Simulation summary

compound	symmetry	theory	result
Mn3Sn(PO4)4	Pm	r2SCAN+U	NN P–O separation 1.50 Å; NN Mn–O separation 1.87 Å; NN Sn–O separation 2.00 Å
Ca1 Cu2 O7 Sr2 Tl1	No. 123	r2SCAN	NN Cu–O separation 1.87 Å; NN Tl–O separation 2.08 Å; NN Ca–O separation 2.43 Å; NN Sr–O separation 2.54 Å
intermetallic ZrAg₂	No. 139	r2SCAN	smallest silver–silver separation d_min 2.87 Å; NN Zr–Ag separation 2.95 Å
P1 Se4 Y1	No. 14	r2SCAN+rVV10	NN P–Se separation 2.16 Å; NN Y–Se separation 2.86 Å
ScRuB₄ (scandium ruthenium boride)	No. 65	r2SCAN	smallest boron–boron separation d_min 1.69 Å; NN Ru–B separation 2.21 Å; NN Sc–B separation 2.55 Å
Cs₂BaPb₂S₄ (cesium barium lead sulfide)	No. 12	r2SCAN+rVV10	NN Pb–S separation 2.60 Å; NN Ba–S separation 3.12 Å; NN Cs–S separation 3.52 Å
Na₂Tl₂Cl₇ (sodium thallium chloride)	No. 12	r2SCAN+rVV10	NN Tl–Cl separation 2.55 Å; NN Na–Cl separation 2.82 Å
Zr2NiGeSi	C2/m	r2SCAN	NN Ni–Si separation 2.27 Å; NN Ni–Ge separation 2.43 Å; NN Zr–Ge separation 2.73 Å; NN Zr–Si separation 2.79 Å
Tl2AuBr5	C2/m	r2SCAN+rVV10	NN Au–Br separation 2.46 Å; NN Tl–Br separation 3.15 Å
Cs₄RbPu₃O₁₂ (cesium rubidium plutonium oxide)	No. 139	r2SCAN+U	NN Pu–O separation 1.81 Å; NN Rb–O separation 2.67 Å; NN Cs–O separation 3.19 Å
intermetallic BaCu₂Zn	No. 160	r2SCAN	smallest copper–copper separation d_min 2.49 Å; NN Cu–Zn separation 2.51 Å; NN Ba–Cu separation 3.17 Å
intermetallic Li₄Ba₃Bi₄	No. 71	r2SCAN+rVV10	smallest lithium–lithium separation d_min 3.00 Å; smallest bismuth–bismuth separation d_min 3.01 Å; NN Li–Bi separation 3.02 Å; NN Ba–Bi separation 3.49 Å; NN Li–Ba separation 3.57 Å
intermetallic SmAuBi₂	No. 129	r2SCAN+rVV10	NN Au–Bi separation 2.97 Å; smallest bismuth–bismuth separation d_min 3.25 Å; NN Sm–Au separation 3.27 Å
Cs3RbF4	I4/mmm	r2SCAN	NN Rb–F separation 2.82 Å; NN Cs–F separation 2.97 Å
Cs₂KCdF₆ (cesium potassium cadmium fluoride)	No. 225	r2SCAN	NN Cd–F separation 2.13 Å; NN K–F separation 2.51 Å; NN Cs–F separation 3.29 Å
Hf₃AgC (hafnium silver carbide)	No. 63	r2SCAN	NN Hf–C separation 2.26 Å; NN Hf–Ag separation 2.86 Å
Br2 S2 Th1	No. 12	r2SCAN+rVV10	smallest sulfur–sulfur separation d_min 2.09 Å; NN Th–S separation 2.83 Å; NN Th–Br separation 2.93 Å
Tl₂Pb₃ThTe₆ (thallium lead thorium telluride)	No. 12	r2SCAN+rVV10	NN Th–Te separation 3.14 Å; NN Pb–Te separation 3.16 Å; NN Tl–Te separation 3.33 Å
intermetallic Ba₂ZnBi₂	No. 36	r2SCAN+rVV10	NN Zn–Bi separation 2.87 Å; NN Ba–Bi separation 3.41 Å
Tl3Sc2PuTe6	C2/m	r2SCAN+rVV10	NN Sc–Te separation 2.95 Å; NN Pu–Te separation 3.10 Å; NN Tl–Te separation 3.35 Å
La3Rh2PtIn3	P-62m	r2SCAN	NN Pt–In separation 2.82 Å; NN Rh–In separation 2.93 Å; NN La–Rh separation 3.11 Å
intermetallic Ba₄PtAg	No. 123	r2SCAN	NN Ba–Pt separation 3.34 Å; NN Ba–Ag separation 3.47 Å
PdZr2Se6	C2/m	r2SCAN+rVV10	NN Pd–Se separation 2.44 Å; NN Zr–Se separation 2.69 Å
intermetallic Ti₅CrFe₄	No. 123	r2SCAN	NN Ti–Fe separation 2.54 Å; NN Ti–Cr separation 2.63 Å
SrPdSi (strontium palladium silicide)	No. 14	r2SCAN	NN Pd–Si separation 2.36 Å; NN Sr–Pd separation 3.05 Å
intermetallic Y₃Co₂Sn₃	No. 63	r2SCAN	NN Co–Sn separation 2.58 Å; NN Y–Co separation 3.01 Å
intermetallic Ca₂Zn₂In	No. 65	r2SCAN	smallest zinc–zinc separation d_min 2.58 Å; NN Zn–In separation 2.89 Å; NN Ca–Zn separation 3.09 Å
VCrCoSi	F-43m	r2SCAN	NN Cr–Si separation 2.44 Å; NN V–Co separation 2.44 Å; NN V–Cr separation 2.44 Å
BaAuSn2Ge	I4mm	r2SCAN	NN Au–Ge separation 2.58 Å; NN Au–Sn separation 2.81 Å; NN Ba–Sn separation 3.62 Å
RbCrAs2O7	P-1	r2SCAN+U	NN As–O separation 1.66 Å; NN Cr–O separation 1.97 Å; NN Rb–O separation 2.86 Å
BaZnVF7	P21/c	r2SCAN+U	NN V–F separation 1.87 Å; NN Zn–F separation 1.91 Å; NN Ba–F separation 2.64 Å
intermetallic Zr₂Ir₄Zn₃	No. 12	r2SCAN	smallest zinc–zinc separation d_min 2.49 Å; smallest iridium–iridium separation d_min 2.63 Å; NN Ir–Zn separation 2.69 Å; NN Zr–Ir separation 2.71 Å